{"compound": "C₁₇H₉Cl₂NO₃Pb", "space_group": "P-1", "method": "r2SCAN+rVV10 shifted to the HSE06 gap", "computed E_onset − Eg [eV]": 0.01, "E_onset (direct absorption, α = 10/μm) [eV]": 2.32, "α_direct at λ = 589 nm [per μm]": 0.00, "theoretical maximum power conversion efficiency of a 0.5 μm thick solar cell from direct absorption [%]": 16.8}
{"compound": "RbLiUS₃", "space_group": "Cmcm", "method": "r2SCAN+rVV10 shifted to the HSE06 gap", "computed E_onset − Eg [eV]": 0.13, "E_onset (direct absorption, α = 10/μm) [eV]": 3.00, "α_direct at λ = 589 nm [per μm]": 0.00, "theoretical maximum power conversion efficiency of a 0.5 μm thick solar cell from direct absorption [%]": 6.7}
{"compound": "NaSn₂VCl₈", "space_group": "P2/m", "method": "r2SCAN+U+rVV10 shifted to the HSE06 gap", "computed E_onset − Eg [eV]": 0.31, "E_onset (direct absorption, α = 10/μm) [eV]": 3.57, "α_direct at λ = 589 nm [per μm]": 0.031, "theoretical maximum power conversion efficiency of a 0.5 μm thick solar cell from direct absorption [%]": 12.2}
{"compound": "Mg₃BiSb", "space_group": "P2₁/m", "method": "r2SCAN+rVV10 shifted to the HSE06 gap", "computed E_onset − Eg [eV]": 0.69, "E_onset (direct absorption, α = 10/μm) [eV]": 2.29, "α_direct at λ = 589 nm [per μm]": 6.0, "theoretical maximum power conversion efficiency of a 0.5 μm thick solar cell from direct absorption [%]": 12.7}
{"compound": "Rb₂Ca₂BiP", "space_group": "P4mm", "method": "r2SCAN+rVV10 shifted to the HSE06 gap", "computed E_onset − Eg [eV]": 0.10, "E_onset (direct absorption, α = 10/μm) [eV]": 2.53, "α_direct at λ = 589 nm [per μm]": 2.1, "theoretical maximum power conversion efficiency of a 0.5 μm thick solar cell from direct absorption [%]": 24.3}
{"compound": "La3AcCu2O8", "space_group": "P4mm", "method": "r2SCAN shifted to the HSE06 gap", "computed E_onset − Eg [eV]": 0.59, "E_onset (direct absorption, α = 10/μm) [eV]": 2.92, "α_direct at λ = 589 nm [per μm]": 0.00, "theoretical maximum power conversion efficiency of a 0.5 μm thick solar cell from direct absorption [%]": 8.7}
{"compound": "CuRhSiS₄", "space_group": "Imma", "method": "r2SCAN shifted to the HSE06 gap", "computed E_onset − Eg [eV]": 0.08, "E_onset (direct absorption, α = 10/μm) [eV]": 2.37, "α_direct at λ = 589 nm [per μm]": 5.5, "theoretical maximum power conversion efficiency of a 0.5 μm thick solar cell from direct absorption [%]": 24.5}
{"compound": "KPdPaS₃", "space_group": "Cmcm", "method": "r2SCAN shifted to the HSE06 gap", "computed E_onset − Eg [eV]": 0.32, "E_onset (direct absorption, α = 10/μm) [eV]": 1.99, "α_direct at λ = 589 nm [per μm]": 7.2, "theoretical maximum power conversion efficiency of a 0.5 μm thick solar cell from direct absorption [%]": 20.5}
{"compound": "K2BaOsO4", "space_group": "I-4m2", "method": "r2SCAN shifted to the HSE06 gap", "computed E_onset − Eg [eV]": 0.40, "E_onset (direct absorption, α = 10/μm) [eV]": 4.32, "α_direct at λ = 589 nm [per μm]": 1.8, "theoretical maximum power conversion efficiency of a 0.5 μm thick solar cell from direct absorption [%]": 12.0}